Calculations on ZrTi₂Se₄ in No. 12 with HSE06 yield a calculated band gap of 0.00 eV.
Calculations on Ga4Al2AsSb5 in P3m1 with HSE06 yield a calculated band gap of 0.23 eV.
With HSE06, we obtain for C15H16N2O in Cc a calculated band gap of 4.03 eV.
Calculations on PtCu₃Al₄ in No. 123 with rMS-RPBEl yield a calculated band gap of 0.00 eV.
With r2SCAN+U, we obtain for MgMn4O8 in P-1 a calculated band gap of 1.29 eV.
Calculations on LiBSiS₄ in No. 82 with HSE06 yield a calculated band gap of 4.02 eV.
Calculations on MgMn₄Ta₄Nb₄O₂₄ in No. 1 with HSE06 yield a calculated band gap of 1.56 eV.
With r2SCAN+rVV10, we obtain for Fr₂TeSe₈ in No. 2 a calculated band gap of 0.22 eV.
With HISS, we obtain for Ti₄CdC₂P in No. 187 a calculated band gap of 0.00 eV.
With r2SCAN, we obtain for CaBePH in P3m1 a calculated band gap of 1.46 eV.
With HSE06, we obtain for IrPS in No. 198 a calculated band gap of 2.71 eV.
With r2SCAN, we obtain for WPd5Pt6 in Immm a calculated band gap of 0.00 eV.